{"compound": "orthorhombic TiTa5", "space_group": "Cmmm, No. 65", "method": "r2SCAN", "volume [Å³ per atom]": 18}
{"compound": "tetragonal La2Ir4InSi3", "space_group": "P-4m2, No. 115", "method": "r2SCAN", "states at the Fermi level per eV per atom of its element (La 5d)": 0.67, "states at the Fermi level per eV per atom of its element (La 4f)": 0.093, "states at the Fermi level per eV per atom of its element (Ir 5d)": 0.43, "states at the Fermi level per eV per atom of its element (In 5s)": 0.048, "states at the Fermi level per eV per atom of its element (In 5p)": 0.49, "states at the Fermi level per eV per atom of its element (Si 3p)": 0.39}
{"compound": "tetragonal Li4BaN2", "space_group": "I41/amd, No. 141", "method": "r2SCAN", "electron density of states mass [m_e]": 0.34, "effective density of conduction states at 300 K [per cm³]": 4.9e+18, "distance to the next conduction band [eV]": 0.93, "hole mass [m_e]": 3.6, "hole density of states mass [m_e]": 7.3, "effective density of valence states at 300 K [per cm³]": 4.9e+20}
{"compound": "buckhornite (Pb2BiAuTe2S3)", "method": "r²SCAN+rVV10", "field gradient Vzz (Pb) [×10²¹ V/m²]": -18.3, "field gradient's asymmetry (Pb)": 0.05, "field gradient Vzz (Bi) [×10²¹ V/m²]": -32.3, "field gradient's asymmetry (Bi)": 0.01, "quadrupole coupling size (Bi) [MHz]": 329, "highest NQR line (Bi) [MHz]": 54.9}
{"compound": "orthorhombic CsBeCrSe3", "space_group": "Cmcm, No. 63", "method": "r²SCAN+rVV10 shifted to the HSE06 gap", "calculated onset above band gap [eV]": 0.09, "onset of direct absorption at 10 per μm [eV]": 1.96, "direct absorption at 589 nm [per μm]": 12, "efficiency of an ideal solar cell 0.5 μm thick by direct absorption [%]": 25.9}
{"compound": "cubic Cs3AsO3", "space_group": "P213, No. 198", "method": "r²SCAN+rVV10 shifted to the HSE06 gap", "onset of direct absorption at 10 per μm [eV]": 4.53, "direct absorption at 589 nm [per μm]": 0.00, "efficiency of an ideal solar cell 0.5 μm thick by direct absorption [%]": 0.0}
{"compound": "β-Al1.25Ga0.75O3/β-Al1.5Ga0.5O3 on β-Al1.5Ga0.5O3(001)", "method": "a dielectric-dependent hybrid + spin-orbit coupling", "electron barrier from the first layer into the second [eV]": 0.195, "calculated first layer's gap [eV]": 6.755, "calculated second layer's gap [eV]": 7.041}
{"compound": "triclinic AsI3F6", "space_group": "P-1, No. 2", "method": "r²SCAN+rVV10 shifted to the HSE06 gap", "refractive index at long wavelengths": 1.89, "electronic permittivity": 3.58, "refractive index at 589 nm": 2.04, "birefringence at long wavelengths": 0.562, "birefringence at 589 nm": 0.793, "onset of direct absorption at 1 per μm [eV]": 2.41}
{"compound": "Li3PmBi2", "space_group": "P-3m1", "method": "r2SCAN", "states at the Fermi level [per eV per atom]": 0.027}
{"compound": "orthorhombic VO2", "space_group": "Pnma, No. 62", "method": "r²SCAN+U and HSE06", "strongest infrared line [cm-1]": 541, "strongest infrared line's intensity [km/mol]": 1053, "total infrared intensity [km/mol]": 3117, "highest polar longitudinal frequency [cm-1]": 966}
{"compound": "MnP-type CrAs", "method": "B3LYP", "isotropic shear modulus [GPa]": 61.1, "isotropic Young's modulus [GPa]": 150, "isotropic Poisson's ratio": 0.225, "elastic constant C11 [GPa]": 168, "elastic constant C12 [GPa]": 57.1, "elastic constant C13 [GPa]": 61.6}
{"compound": "tetragonal Mo2Cr3", "space_group": "I4/mmm, No. 139", "method": "r2SCAN", "density [g/cm³]": 8.809, "mean distance to the nearest neighbour [Å]": 2.556, "lattice constant a [Å]": 2.971, "lattice constant c [Å]": 14.86, "mean distance from the Mo site to its 14 nearest neighbours [Å]": 2.751}
{"compound": "orthorhombic TmAgSe2", "space_group": "P212121, No. 19", "system": "Se 3d5/2 XPS peak", "method": "HSE06", "binding energy from the valence band top [eV]": 52.71}
{"compound": "TaVSi2As2", "space_group": "P4mm", "system": "neutral As-on-Si antisite, 24-atom cell", "method": "HSE06", "density of states within about 0.4 eV of the Fermi level [states/eV per atom]": 0.191}
{"compound": "InGa2Sn3", "space_group": "Pn-3m", "method": "r2SCAN", "states at the Fermi level [per eV per atom]": 0.49}
{"compound": "trigonal DyYO2(CN2)", "space_group": "P3m1, No. 156", "method": "r2SCAN", "electron mass (in the ab plane) [m_e]": 0.64, "electron mass (along c) [m_e]": 1.4}
{"compound": "tetragonal PdSe (1 0 0) surface", "space_group": "P42/m, No. 84", "method": "r2SCAN", "surface energy [J/m²]": 0.8}
{"compound": "rhombohedral Ti2Hf5C7", "space_group": "R3m, No. 160", "method": "PBEsol", "calculated band gap [eV]": 0.5}
{"compound": "trigonal ordered Sc0.5Al0.5N", "space_group": "P3m1, No. 156", "method": "PBEsol", "remark": "doubtful", "mean electron effective mass [electron masses]": 0.80}
{"compound": "monoclinic MnSeS", "space_group": "C2/m, No. 12", "method": "r²SCAN+rVV10", "states at the Fermi level [per eV per atom]": 0.12}
{"compound": "monoclinic Bi2AlSe4Br", "space_group": "C2/m, No. 12", "method": "r²SCAN+rVV10 shifted to the HSE06 gap", "refractive index at long wavelengths": 3.17, "electronic permittivity": 10.0, "refractive index at 589 nm": 3.70, "birefringence at long wavelengths": 0.233, "birefringence at 589 nm": 0.410, "onset of direct absorption at 1 per μm [eV]": 2.21}
{"compound": "Sc3P2Te", "space_group": "P63/mmc", "method": "r2SCAN", "volume [Å³ per atom]": 21}
{"compound": "rhombohedral HfTeH2", "space_group": "R-3m, No. 166", "method": "rVV10", "formation energy [eV per atom]": -0.5}
{"compound": "B32 NaTl", "method": "r2SCAN", "wavelength (dip in reflectance) [nm]": 470, "reflectance (dip in reflectance) [%]": 61}